Crystal	Space group	Functional	Result
CrTa5N3	Cm	r²SCAN	volume of the conventional unit cell (Z = 2) 232.0 Å³
AlB2-type YB2	-	r²SCAN	cell volume 36.45 Å³; number of atoms in the cell 3; volume per atom 12.15 Å³
Gd2SBr2	R-3m	r2SCAN+rVV10	volume of the conventional unit cell (hexagonal axes, Z = 3) 397.0 Å³
K2Li14Zr3O14	Immm	r²SCAN	unit-cell volume 702.9 Å³; number of atoms in the cell 66
BaSrRu2Ge2	P4mm	r²SCAN	unit cell volume 150.4 Å³; number of formula units Z 1; volume per atom 25.06 Å³
rock-salt GaN	Fm-3m	PET-MAD-S 1.6 (machine-learned potential)	conventional cell volume (Z = 4) 75.11 Å³
Mg3Ga2P4	C2/c	r2SCAN+rVV10	cell volume 717.1 Å³; number of formula units Z 4; volume per atom 19.92 Å³
Ru7Si2O12	C2/c	r²SCAN	unit cell volume (84 atoms) 884.2 Å³
Hf2PdAg3	P4mm	r²SCAN	conventional cell volume (6 atoms) 107.8 Å³
Br	Pm-3m	r2SCAN+D3	volume of the conventional unit cell 28.58 Å³; number of atoms in the cell 1
Sr2Hg4TlIn	R-3m	PBE+D3	conventional cell volume (hexagonal axes, 24 atoms) 661.7 Å³
InZnRhO4	Imma	MACE-MPA-0 (machine-learned potential)	volume of the conventional unit cell (Z = 4) 345.9 Å³